Calculated properties

MgFe(CO3)2 (P-1), (1-11) surface, ending in 2 O over MgFeC2O2; r2SCAN+U; surface energy 0.6 J/m²